monoclinic NdLiP<sub>4</sub>O<sub>12</sub> (space group C2/c)
functional: r2SCAN shifted to the HSE06 gap
static refractive index n(0): 1.60
optical permittivity ε<sub>opt</sub>: 2.57
n(589 nm): 1.62
Δn(λ → ∞): 0.028
optical birefringence at 589 nm: 0.029
Abbe number: 79
experiment: refractive index = 1.58 (single crystal, at 632.8 nm, approximate)

orthorhombic Nb<sub>3</sub>O<sub>7</sub>F (space group Cmmm)
functional: r2SCAN shifted to the HSE06 gap
static refractive index n(0): 2.23
optical permittivity ε<sub>opt</sub>: 4.98
n(589 nm): 2.35
Δn(λ → ∞): 0.070
optical birefringence at 589 nm: 0.127
direct-transition absorption onset at α = 1 × 10⁴ cm⁻¹: 3.43 eV

LiNbO2 (space group P63/mmc)
functional: r2SCAN shifted to the HSE06 gap
static refractive index n(0): 2.79
optical permittivity ε<sub>opt</sub>: 7.76
n(589 nm): 3.13
Δn(λ → ∞): 0.954
optical birefringence at 589 nm: 1.360
direct-transition absorption onset at α = 1 × 10⁴ cm⁻¹: 2.41 eV

spinel CdEr<sub>2</sub>S<sub>4</sub>
functional: r2SCAN shifted to the HSE06 gap
remark: 4f levels left out
static refractive index n(0): 2.33
optical permittivity ε<sub>opt</sub>: 5.44
n(589 nm): 2.50
direct-transition absorption onset at α = 1 × 10⁴ cm⁻¹: 2.40 eV
theoretical offset of the absorption onset above the band gap: 0.30 eV
direct-transition absorption onset at α = 10 × 10⁴ cm⁻¹: 3.90 eV